- Bi2Sb2SSeTe4 (Cm), +2% uniaxial strain along [001]: optPBE-vdW volume per atom 33.0 Å³ per atom
- LuCoTe (F-43m): r2SCAN modulus of rigidity (G) 66 GPa, E-modulus 167 GPa
- Cs2KSnF8 (P2/m): r2SCAN magnitude of the K quadrupole coupling constant 4.53 MHz, highest-frequency K NQR line 2.53 MHz, zz component of the Sn electric-field-gradient tensor in its principal axis system 6.24 ×10²¹ V/m², quadrupole asymmetry parameter for tin 0.64
- Mg2PdO4 (Imma), holes: r2SCAN+SOC (remark: The undoped crystal's own electrons and holes change the coefficient by 10 μV/K or more up to 10¹⁹ per cm³ at 900 K, and the second set's often at heavier doping and lower temperature too. Those values hang on the gap, and on giving electrons and holes the same relaxation time. r2SCAN usually makes a gap too narrow. HSE06 gives these bands a gap of 2.47 eV) max. power factor/τ (Seebeck magnitude ≥ 100 μV/K, T = 300 K) 11 ×10¹⁰ W/(m K² s)
- BaMgZn2 (R3m), -2% uniaxial strain along [0001]: r2SCAN strain averaged over the two transverse directions 0.317 %
- Sn4TeS3 (Pm): r2SCAN+SOC (remark: The undoped crystal's own electrons and holes change the coefficient by 10 μV/K or more up to 10¹⁸ per cm³ at 600 K and up to 10¹⁹ at 900 K, and the second set's often at heavier doping and lower temperature too. Those values hang on the gap, and on giving electrons and holes the same relaxation time. r2SCAN usually makes a gap too narrow. HSE06 gives these bands a gap of 0.66 eV) smallest eigenvalue of the σ/τ tensor at zero doping and 300 K 1.8e-05 ×10¹⁸ per Ω m s, smallest eigenvalue of the σ/τ tensor at zero doping and 600 K 0.012 ×10¹⁸ per Ω m s, smallest eigenvalue of the σ/τ tensor at zero doping and 900 K 0.14 ×10¹⁸ per Ω m s
- Ca2CoNiIn4 (Amm2): r2SCAN (remark: doubtful: a missing or small moment may come from starting with too little spin, or none) min. optical phonon freq. at Γ (imag. as negative) 77.73 1/cm
- Li4Se3S (P3m1): MACE-MPA-0 (machine-learned potential) G_H 8.32 GPa, VRH Young's modulus 22.57 GPa, elastic stiffness constant C11 42.52 GPa, elastic stiffness constant C12 30.18 GPa, elastic stiffness constant C13 5.61 GPa, elastic stiffness constant C33 68.69 GPa
- Co2MnSi (Imm2), double counting: fixed, bands: r2scan, kelvin: 600: r2SCAN+DMFT at 600 K with a fixed double counting magnetic-ion character at the poorer band edge in DMFT, set to 0 if gapless or if a wide band determines the gap 0.00 %
- ZnFeO2 (Pmc2_1): DFT (HSE06) bandgap of the HSE06 calculation used as input to G0W0 0.96 eV
- Ga5Al3N8 (P3m1): r2SCAN+rVV10 formation energy from the elements -1.07 eV per atom
- C5H12ClNO (P2_1/c): r2SCAN+rVV10 formation energy relative to the convex hull 95 meV atom⁻¹, cohesive energy 4.15 eV per atom, mass per unit volume 1.43 g/cm3